DFT results

Formula  Space group  Case  Method  Remark  Result
SrPd2SnSi  P4/nmm  -  r2SCAN  metallic, and in good metals electrons carry most of the heat  κe (Wiedemann–Franz, 300 K) 22 W m-1 K-1; Pugh's ratio B/G 2.74; longitudinal sound velocity 4.39 km s⁻¹; transverse speed of sound 2.17 km s⁻¹; Debye sound velocity vD 2.44 km s⁻¹; Debye temp. 265 K; minimal lattice thermal conductivity (k_min) 0.65 W m-1 K-1
CaGe deposited on β-Ga2O3(001)  -  -  r2SCAN  -  interface energy per unit area -2.75 J/m^2
La2NiPdC  P4/mmm  -  r2SCAN  -  Vzz(C) -2.55 ×10²¹ V/m²; EFG asymmetry parameter η at the C site 0.00
Y2UPuP4  P2/m, No. 10  -  r2SCAN  -  formation energy per atom -1.66 eV/atom
ScFe6Ge4  R-3m, No. 166  -  r2SCAN  -  nearest-neighbour Fe–Fe distance 2.48 Å; minimum Fe–Ge interatomic distance 2.49 Å; minimum Sc–Ge interatomic distance 2.61 Å
SrRh6As4  P-6m2, No. 187  -  r2SCAN  -  plasma frequency ωp 3.07 eV; r.m.s. Fermi speed 3.52 ×10⁵ m/s; bulk resistivity × electron mean free path 19.1 ×10⁻¹⁶ Ω m²; ħω_p,min 3.05 eV; maximum plasma frequency 3.08 eV; product of resistivity and electron mean free path along the most favourable axis 19.0 ×10⁻¹⁶ Ω m²
WAs2  C2/m, No. 12  NSP calculation  r2SCAN+rVV10  -  formation energy per atom -0.09 eV/atom
HfZrSnC  P-3m1, No. 164  -  r2SCAN  -  ρ × λ (worst axis) 25.8 ×10⁻¹⁶ Ω m²
RbTl4F12  Im-3m, No. 229  -  r2SCAN  -  imaginary part of the dielectric constant due to interband transitions at 3 eV 0.01; imaginary part of the dielectric constant due to interband transitions at 5 eV 1.4
Zr2Al2O7 glass  -  point defect Si_O, site average at EF = Ev, reservoirs: elemental Si and molecular O2  r2SCAN  the same calculation in HSE06 failed its lab check; a learned potential made the glass  E_form for charge state +2 2.07 eV; E_form for charge state +1 5.39 eV; E_form for charge state 0 8.38 eV; E_form for charge state -1 12.09 eV; E_form for charge state -2 15.67 eV
K2CaCdBi2  Ibam, No. 72  -  r2SCAN+rVV10  -  absolute value of the nuclear quadrupole coupling constant of bismuth 450 MHz; highest-frequency Bi NQR line 72.3 MHz
TiWInC  P63mc, No. 186  -  HSE06  -  mean atomic volume 14.4 Å^3/atom